| crystal | case | functional | remark | ε(2+/+) − Ev [eV] | Ec − ε(2+/+) [eV] | ε(+/0) − Ev [eV] | Ec − ε(+/0) [eV] |
|---|---|---|---|---|---|---|---|
| CuAu-ordered Ga2AsP | As(Ga) defect | r²SCAN with HSE06 band edges | further charges may be stable | 0.40 | 1.50 | 0.82 | 1.07 |